Simulation summary

CrSO4 [C2/c] was studied in PBEsol+SOC (remark: other calculations of this phase find no net moment), where its magnetic moment per formula unit equals 4.00 μB. Mg2ZnAs2 [Cmc21] was studied in PBE, where its magnetic moment per formula unit equals 0.00 μB. Within r2SCAN, Bi2FeSc6 [P-62m, hexagonal] is found to have a net magnetic moment of 0.81 μB per formula unit. Within r²SCAN+rVV10, Ni3S4Zn [C2, monoclinic] is found to have a net magnetic moment of 0.00 μB per formula unit. FeNi2MgN [P4/mmm] was studied in r2SCAN (remark: another spin order may be lower), where its net moment equals 2.83 μB/formula unit. GdScO3 [Pnma] was studied in TASK (remark: other calculations of this phase find no net moment), where its total spin moment equals 7.0 μB per formula unit. CoGeH2Pu [Cmcm, orthorhombic] was studied in r2SCAN, where its total magnetic moment per formula unit equals 5.96 μB. plutonium(III) hydride (PuH3) [P6_3/mmc, hexagonal] was studied in r2SCAN (remark: other calculations of this phase find no net moment), where its total magnetic moment equals 5.0 μB/formula unit. Within r²SCAN+U+rVV10, CrMoF7 [C2] is found to have a total spin moment of 0.00 μB per formula unit. FrCrSe2 [R3m] was studied in revTPSS (remark: another spin order may be lower), where its magnetic moment equals 3.0 μB/formula unit. AuBTe2 [I-42d, tetragonal] was studied in HSE06+D3, where its magnetic moment equals 0.00 μB per formula unit. CoNi [P4/nmm, tetragonal] was studied in HSE06, where its net moment per formula unit equals 2.70 μB.